AlB2 (P6/mmm) by WC → conventional cell volume 25.90 Å³, number of formula units Z 1
NbTiO4 (Pmn2_1) by r²SCAN → conventional cell volume 133.6 Å³, number of formula units Z 2, volume per atom 11.14 Å³
paratellurite (TeO2) by r²SCAN → conventional cell volume 180.8 Å³, number of formula units Z 4
Y6Ru4AgAu (I4/mmm) by PBEsol → conventional cell volume 483.4 Å³, number of formula units Z 2, volume per atom 20.14 Å³
MnRh (Pm-3m) by MACE-MPA-0 (machine-learned potential) → conventional cell volume 28.30 Å³, number of atoms in the cell 2
CsAuHgTe2 (Cmme) by vdW-DF3-opt2 → conventional cell volume (20 atoms) 731.6 Å³
CsAs2F7 (C2/m) by r²SCAN → conventional cell volume 367.6 Å³, number of formula units Z 2, volume per atom 18.38 Å³
NaCaLaBr6 (P3) by PBEsol → conventional cell volume (Z = 1) 244.2 Å³